First-principles data

r2SCAN meta-GGA gives La5Ag2Au5 (space group C2/m, monoclinic) a volume of the conventional unit cell (Z = 2) of 630.7 Å³ and a volume per atom of 26.28 Å³.

r2SCAN meta-GGA predicts that Zr3C2N (space group I4/mmm, tetragonal) has a volume of the conventional unit cell of 152.8 Å³ and a number of formula units Z of 2.

DFT (PBEsol) predicts that TaVMn4Ga2 (space group I4/mmm, tetragonal) (remark: doubtful) has a volume of the conventional unit cell of 199.7 Å³ and a number of formula units Z of 2.

r2SCAN meta-GGA gives Co8In (space group I4/mmm, tetragonal) a volume of the conventional unit cell (Z = 2) of 212.6 Å³.